Computed values

DFT (PBEsol) run on B19 MoIr finished: unit cell volume (4 atoms) = 58.16 Å³, volume per atom = 14.54 Å³
DFT (PBEsol) run on rhombohedral RuCoSi4 (R-3m) finished: unit cell volume (hexagonal axes, Z = 3) = 244.6 Å³
r²SCAN+rVV10 run on triclinic CaSb3 (P-1) finished: unit cell volume (Z = 2) = 238.4 Å³
DFT (r2SCAN) run on rhombohedral Hf2Ta4V7 (R-3m) finished: unit cell volume (hexagonal axes, 39 atoms) = 626.0 Å³, volume per atom = 16.05 Å³
TM run on Nb3Ru4Ag (I4/mmm) finished: unit cell volume = 248.3 Å³, number of formula units Z = 2
DFT-LDA run on trigonal Mg2SrS3 (P-3m1) finished: unit cell volume = 118.1 Å³, number of atoms in the cell = 6, volume per atom = 19.68 Å³
HSEsol run on δ-TiH2 (Fm-3m) finished: unit cell volume = 82.32 Å³, number of atoms in the cell = 12
DFT (r2SCAN) run on hexagonal CaCu2Al3 (P6/mmm) finished: unit cell volume = 101.5 Å³, number of atoms in the cell = 6, volume per atom = 16.91 Å³
MEAM (force field) run on rhombohedral Pt3Cu2 (R-3m) finished: unit cell volume (hexagonal axes) = 211.1 Å³, number of atoms in the cell = 15
hybrid DFT (HSE06) run on monoclinic Ag2CdGeTe2S2 (C2) finished: unit cell volume = 438.1 Å³, number of formula units Z = 2
DFT (PBEsol) run on cubic Ti4Ge3 (I-43d) finished: unit cell volume (Z = 4) = 444.6 Å³
DFT (PBEsol) run on rhombohedral Pt2CuIn4 (R-3m) finished: unit cell volume (hexagonal axes, 21 atoms) = 429.3 Å³